Calculated properties

With r2SCAN, we obtain for the Mössbauer hyperfine parameters of 193Ir in Y₂Ir₄ZnSn₃ (P4̄m2) a site-averaged isomer shift δIS (rel. to Ir metal) of -0.15 mm/s.

Calculations on the Mössbauer hyperfine parameters of 193Ir in La₂Ir₄InAs₃ (P4̄m2) with r2SCAN yield a site-averaged isomer shift δIS (rel. to Ir metal) of -0.51 mm/s.

With r2SCAN, we obtain for the Mössbauer hyperfine parameters of 193Ir in Y₆Ir₅Al₇ (P6₃/mcm) a site-averaged isomer shift δIS (rel. to Ir metal) of 0.61 mm/s.

Calculations on the Mössbauer hyperfine parameters of 193Ir in LiLa₂Ir₄Ge₃ (P4̄m2) with r2SCAN yield a site-averaged isomer shift δIS (rel. to Ir metal) of 0.36 mm/s.

With r2SCAN, we obtain for the Mössbauer hyperfine parameters of 193Ir in Cr₂FeIr₃ (Cmmm) a site-averaged isomer shift δIS (rel. to Ir metal) of 0.99 mm/s.